Computed values

formula  symmetry  method  electron effective mass m* [m0]
C9H7CrNO3  P-1  r²SCAN+rVV10  7.60
C15H11N3O6  P-1  r²SCAN+rVV10  46.00
AgBi3O6  P2/m  HSE  0.95
Cs5InCl6  C2/m  r²SCAN+rVV10  1.90
RbFeRuCl6  C2  r²SCAN+U+rVV10  12.00